Calculated properties

BaAgInSn2 in I4mm was studied in r2SCAN, where its formation energy equals -0.5 eV/atom.
Sn4S6SeTe in R3m was studied in PBEsol, where its formation energy equals -0.4 eV/atom.
Ba2GeTe3 in C2/c was studied in r2SCAN+rVV10, where its formation energy equals -1.3 eV/atom.
Within PET-OMAD-S (machine-learned potential), Pt7Al in Fm-3m is found to have a formation energy of -0.3 eV/atom.
La2Mg3Co2Al in Cm was studied in r2SCAN, where its formation energy equals -0.1 eV/atom.
Within r2SCAN+rVV10, Cs2PtCl3F in Amm2 is found to have a formation energy of -1.8 eV/atom.
GeO2 in I4/m was studied in r2SCAN, where its formation energy equals -1.8 eV/atom. When GeO2 (phase not stated) is measured, the formation enthalpy is -580 kJ/mol (298 K).
Within r2SCAN, LaScSn in P4/nmm is found to have a formation energy of -0.8 eV/atom.